Simulation summary

tetragonal In$_5$Ni$_4$Fe (No. 123) was studied in MACE-MPA-0 (machine-learned potential), where its elastic modulus C$_{44}$ equals 58.41 GPa, its isotropic Poisson ratio (VRH) equals 0.362, its longitudinal acoustic velocity (polycrystalline average) equals 4.122 km/s, its transverse acoustic velocity v$_T$ in polycrystalline form equals 1.918 km/s and its θ$_D$ from elastic constants equals 256.4 K.